First-principles data

formula	symmetry	system	theory	remark	result
monoclinic rubidium thallium bromide RbTl₂Br₄	P2/m	-	r²SCAN+rVV10	-	electron mass (along [10−1]) 2.3 m_e; electron mass (at 2° from [101]) 3.9 m_e; electron mass (along b) 4.4 m_e
tetragonal bismuth palladium fluoride BiPd₂F₁₁	I4/mcm	-	r2SCAN	-	shear modulus 38.6 GPa; Young's modulus 101 GPa; Poisson ratio 0.30; density 5.30 g/cm³; hydrostatic bulk modulus 85.1 GPa; universal anisotropy index 0.61
orthorhombic Pd₃Cu₅ intermetallic	Cmmm	+2.4% [001] uniaxial strain	SevenNet-0 (machine-learned potential)	doubtful: it relaxed to a cell whose proportions differ from the given one's by over 8%	energy relative to the unstrained cell 1.920 meV/atom; uniaxial stress, positive in tension 1.955 GPa
hexagonal Ta₄AlC₂S	P6̄m2	-	r2SCAN	-	field gradient Vzz (Al) -4.36 ×10²¹ V/m²; field gradient's asymmetry (Al) 0.00; quadrupole coupling size (Al) 15.5 MHz; highest NQR line (Al) 4.64 MHz; field gradient Vzz (C) 0.30 ×10²¹ V/m²; field gradient's asymmetry (C) 0.00
La2Ir	R-3m	-	r2SCAN	the magnetic order is undecided	net magnetic moment 0.13 μB/atom
CoGe	C2/m	-	r2SCAN	-	states at the Fermi level 0.60 per eV per atom
orthorhombic NiCu₅ intermetallic	Amm2	-	r2SCAN	-	formation energy 0.03 eV/atom
tetragonal FePd₄Au₃ intermetallic	P4/mmm	-	r2SCAN	-	magnetisation 0.38 T; spin polarisation at Fermi level -14 %
cubic MgCuZn₃ intermetallic	Fm3̄m	-	r2SCAN	-	volume 14.7 Å³/atom
orthorhombic potassium gadolinium zinc selenide KGdZnSe₃	Cmcm	-	HSE06	-	computed band gap 3.00 eV
trigonal Ba₂H₃Br	P3̄m1	-	HSE06	-	computed band gap 3.11 eV
trigonal thallium bismuth chloride Tl₃Bi₂Cl₉	P321	-	r2SCAN	-	r2SCAN gap without the coupling 3.49 eV
GdFeO3	Pnma	-	r²SCAN+rVV10	-	elastic constant C33 299 GPa; elastic constant C44 92.0 GPa; elastic constant C66 116 GPa
Ac(SO4)F	C2/m	-	r2SCAN	-	volume 17.0 Å³/atom
trigonal WMo₂Te₂Se₂S₂	P3m1	-	r²SCAN+rVV10	-	states at Fermi level with spin-orbit coupling 0.04 per eV per atom
trigonal cesium actinium molybdenum oxide CsAcMo₂O₈	P3̄m1	-	r2SCAN	-	mean phonon frequency (Cs) 47 cm-1; mean phonon frequency (Ac) 96 cm-1; mean phonon frequency (Mo) 294 cm-1; mean phonon frequency (O) 396 cm-1